Computed values

Compound, Space group, Theory, m*_DOS (electrons) [m₀], Effective DOS N_c (T = 300 K) [per cm³], Energy separation to the next conduction band [eV], m_h* [m₀], m_dh* [m₀], Effective density of states for holes at T = 300 K [per cm³]
KSb2O4H2Te2, R-3, r2SCAN, 0.56, 1.1e+19, 0.31, 0.81, 1.9, 6.7e+19
K2SrMgCl6, P21/c, r²SCAN+rVV10, 0.40, 6.4e+18, 0.56, 12, 20, 2.2e+21
Y2HfS5, Pnma, r2SCAN, 0.74, 1.6e+19, 0.38, 0.75, 0.71, 1.5e+19
RhBr2Cl, Fddd, r²SCAN+rVV10, 8.2, 5.9e+20, 0.00, 4.3, 6.5, 4.2e+20